Computed values

K3TaF8 [P63mc] by r2SCAN -> electronic permittivity 2.13, ionic permittivity 3.76, refractive index 1.46, birefringence 0.004, reflectance below the gap 0.035, electronic polarisability 12.0 Å³ per formula unit
Na2PbHgCl6 [R3] by r²SCAN+rVV10 shifted to the HSE06 gap -> refractive index at long wavelengths 1.89, electronic permittivity 3.59, refractive index at 589 nm 1.96, birefringence at long wavelengths 0.017, birefringence at 589 nm 0.017, Abbe number 18
CsNa2CuO2 [I4/mmm, #139] by r2SCAN -> mean electron mass 0.66 electron masses
MnS2, substitutional iron impurity at the manganese site in a sheet, 8.33% Fe-doped by HSEsol (remark: doubtful: the k-mesh, or the interpolation on it, may be too coarse) -> calculated widest gap near the Fermi level 0.623 eV, calculated gap between filled and empty levels 0.327 eV, net spin moment of the cell 33 μB
AuTiF6 [P-1, #2] by HSE06 -> calculated band gap 3.03 eV
Ba2AuGaTe5 [Cmc2_1, #36] by r²SCAN+rVV10 -> states at Fermi level with spin-orbit coupling 0.14 per eV per atom
Ag8Hg3Ge4WO16(010) surface [P1, #1] by r2SCAN (remark: perhaps lowered by a distortion) -> surface energy 0.25 J/m²
KLi2PS4 [I-42m, #121] by r2SCAN -> bulk modulus 32 GPa
Zr4InSnN2 [P-6m2, #187] by r2SCAN -> colour CIELAB (L*) 78, colour CIELAB (a*) 0.00, colour CIELAB (b*) -1, colour CIELAB (C*) 1
amorphous In40Ga26Sn23Zn11 oxide by r²SCAN+rVV10 (remark: a learned potential made the glass) -> harmonic heat capacity (500 K) 0.465 J/(g K), harmonic heat capacity (600 K) 0.479 J/(g K)
RaSn2Cl6 [C2/m] by HSE06 -> calculated band gap 3.97 eV
BaYInO4 [P2_1/c, #14] by r2SCAN -> bulk over shear modulus 2.33, longitudinal sound speed 5.62 km/s, transverse sound speed 2.94 km/s, mean sound speed 3.28 km/s, Debye temperature 393 K, minimum lattice thermal conductivity 1.0 W/(m K)
Li4RhH4(110) surface [I4/m, #87] by PBEsol -> surface energy 0.59 J/m²
Ca3PbTe2Br4 [Pm] by TASK -> hole mass (harmonic mean over directions) 0.839 m_e
film of AuRe on ZrO2 by r²SCAN with HSE06 band edges (remark: a learned potential made the glass; doubtful) -> hole barrier 3.422 eV
CsLiZnTe2 [I-4m2, #119] by r²SCAN shifted to the HSE06 gap with spin–orbit coupling -> refractive index at long wavelengths 2.38, electronic permittivity 5.69, refractive index at 589 nm 2.60, birefringence at long wavelengths 0.055, birefringence at 589 nm 0.092, onset of direct absorption at 1 per μm 2.33 eV